Q: What does r2SCAN give for Nb6RhAu in Pm-3?
A: The mass density is 10.23 g/cm3, the formation energy with respect to competing phases is -1 meV per atom, the E_coh is 6.15 eV/atom and the total DOS at the Fermi energy is 0.87 per eV per atom.

Q: What does r2SCAN give for tetragonal Co2 Pa1 Si2 in No. 129?
A: The mass density is 9.40 g/cm3, the E_coh is 5.75 eV/atom and the total DOS at the Fermi energy is 0.391 per eV per atom.

Task: estimate the r2SCAN result for Cs2Zn3PbSb4 in C222.
Answer: mass density 5.73 g/cm3, E_coh 2.17 eV/atom and total DOS at the Fermi energy 0.34 per eV per atom

Task: estimate the r2SCAN result for RbLuS2 in R-3m.
Answer: mass density 5.16 g/cm3, formation energy with respect to competing phases -197 meV per atom and E_coh 4.85 eV/atom

Q: What does r2SCAN give for hexagonal B2 Ho1 in No. 191?
A: The mass density is 8.68 g/cm3 and the total DOS at the Fermi energy is 0.28 per eV per atom.
When it is measured, the density is 8.8 g/cm³ (AlB2 type, calculated from lattice constants).

Task: estimate the r²SCAN+rVV10 result for rhombohedral Hf1 Se2 Tl1 in No. 166.
Answer: mass density 8.64 g/cm3, formation energy with respect to competing phases 35 meV per atom, E_coh 4.74 eV/atom and total DOS at the Fermi energy 0.51 per eV per atom

Q: What does r²SCAN+U give for monoclinic Ag1 K1 O6 V2 in No. 15?
A: The mass density is 3.81 g/cm3 and the formation energy with respect to competing phases is -8 meV per atom.

Q: What does r2SCAN give for tetragonal B4 H1 Mo8 in No. 111?
A: The mass density is 9.09 g/cm3, the E_coh is 5.81 eV/atom and the total DOS at the Fermi energy is 0.608 per eV per atom.

Q: What does r²SCAN+rVV10 give for 2H-CdI2 in P-3m1?
A: The mass density is 5.65 g/cm3, the formation energy with respect to competing phases is -80 meV per atom and the E_coh is 2.12 eV/atom.
When it is measured, the density is 5.67 g/cm³ (α (C6)) and the cohesive energy is 1.821 eV per atom (CdI2 type).

Q: What does r2SCAN give for orthorhombic Cu1 Na1 S3 Zr1 in No. 63?
A: The mass density is 3.87 g/cm3 and the E_coh is 4.67 eV/atom.

Task: estimate the r2SCAN result for hexagonal Ca1 Ni2 P2 Sr1 in No. 187.
Answer: mass density 4.53 g/cm3, formation energy with respect to competing phases 30 meV per atom, E_coh 4.31 eV/atom and total DOS at the Fermi energy 0.51 per eV per atom

Q: What does r2SCAN give for GdCo2S in P4mm?
A: The mass density is 7.79 g/cm3, the formation energy with respect to competing phases is 565 meV per atom, the E_coh is 4.68 eV/atom and the total DOS at the Fermi energy is 0.36 per eV per atom.

Task: estimate the r2SCAN result for rhombohedral La5 Na1 O18 Ti5 in No. 146.
Answer: mass density 5.90 g/cm3, formation energy with respect to competing phases 10 meV per atom and E_coh 6.82 eV/atom

Task: estimate the r2SCAN result for monoclinic Na1 O5 P1 V1 in No. 9.
Answer: mass density 3.49 g/cm3 and E_coh 5.47 eV/atom

Task: estimate the r²SCAN+rVV10 result for c-Na3PSe4.
Answer: mass density 3.64 g/cm3 and E_coh 3.12 eV/atom

Task: estimate the PBE result for double perovskite Ba2MnMoO6 in No. 225.
Answer: mass density 6.22 g/cm3, formation energy with respect to competing phases 32 meV per atom and E_coh 5.62 eV/atom

Q: What does r²SCAN+U+rVV10 give for Ca4CoO5 in I4/m?
A: The mass density is 3.89 g/cm3 and the formation energy with respect to competing phases is 43 meV per atom.

Q: What does r²SCAN+rVV10 give for WReTe2 in Pm?
A: The mass density is 9.64 g/cm3, the formation energy with respect to competing phases is 85 meV per atom, the E_coh is 5.39 eV/atom and the total DOS at the Fermi energy is 0.49 per eV per atom.

Q: What does r2SCAN give for orthorhombic Li1 O2 in No. 62?
A: The mass density is 2.39 g/cm3, the formation energy with respect to competing phases is 50 meV per atom, the E_coh is 3.40 eV/atom and the total DOS at the Fermi energy is 0.29 per eV per atom.

Q: What does r²SCAN+D3 give for monoclinic Cl1 F2 Sb1 in No. 11?
A: The mass density is 4.01 g/cm3 and the formation energy with respect to competing phases is 31 meV per atom.

Task: estimate the r2SCAN result for orthorhombic Ba1 H7 Ir1 in No. 44.
Answer: mass density 5.19 g/cm3 and E_coh 3.27 eV/atom

Q: What does r²SCAN+rVV10 give for hexagonal Br3 Tc1 in No. 189?
A: The mass density is 5.14 g/cm3 and the formation energy with respect to competing phases is 40 meV per atom.

Q: What does r²SCAN+U+rVV10 give for orthorhombic F15 Fe5 K3 in No. 55?
A: The mass density is 3.56 g/cm3, the formation energy with respect to competing phases is 13 meV per atom and the total DOS at the Fermi energy is 0.16 per eV per atom.

Q: What does r²SCAN+rVV10 give for NaGeI3 in Cmc21?
A: The mass density is 4.62 g/cm3, the formation energy with respect to competing phases is 45 meV per atom and the E_coh is 2.64 eV/atom.

Task: estimate the r2SCAN result for hexagonal Ac3 Pd1 Pt2 Sn3 in No. 189.
Answer: mass density 10.95 g/cm3, E_coh 5.02 eV/atom and total DOS at the Fermi energy 0.307 per eV per atom

Task: estimate the r2SCAN result for orthorhombic Ba1 Bi2 Cd1 Hg1 in No. 62.
Answer: mass density 8.58 g/cm3, formation energy with respect to competing phases 34 meV per atom, E_coh 2.12 eV/atom and total DOS at the Fermi energy 0.025 per eV per atom

Task: estimate the r2SCAN result for cubic B1 Ge1 Mn3 in No. 221.
Answer: mass density 5.97 g/cm3, formation energy with respect to competing phases 218 meV per atom, E_coh 4.03 eV/atom and total DOS at the Fermi energy 0.47 per eV per atom

Task: estimate the r2SCAN result for hexagonal Ag1 As1 Sr1 in No. 187.
Answer: mass density 5.91 g/cm3, formation energy with respect to competing phases 52 meV per atom, E_coh 3.38 eV/atom and total DOS at the Fermi energy 0.09 per eV per atom

Q: What does r2SCAN give for CaPt in Pm-3m?
A: The mass density is 9.39 g/cm3, the formation energy with respect to competing phases is 50 meV per atom, the E_coh is 4.80 eV/atom and the total DOS at the Fermi energy is 0.24 per eV per atom.

Q: What does r2SCAN give for monoclinic Ga2 S3 in No. 12?
A: The mass density is 4.02 g/cm3, the formation energy with respect to competing phases is 109 meV per atom and the E_coh is 3.61 eV/atom.
As measured, Ga2 S3 (Cc) has a cohesive energy of 3.92 eV per atom (heats of formation). As measured, Ga2 S3 (β) has a density of 3.63 g/cm³ (300 K).

Q: What does r2SCAN give for monoclinic Cd5 Hg1 Li2 Mg2 in No. 11?
A: The mass density is 6.93 g/cm3, the formation energy with respect to competing phases is 10 meV per atom, the E_coh is 1.44 eV/atom and the total DOS at the Fermi energy is 0.28 per eV per atom.

Task: estimate the r2SCAN result for monoclinic C3 N6 Sm2 in No. 12.
Answer: mass density 4.67 g/cm3 and formation energy with respect to competing phases -274 meV per atom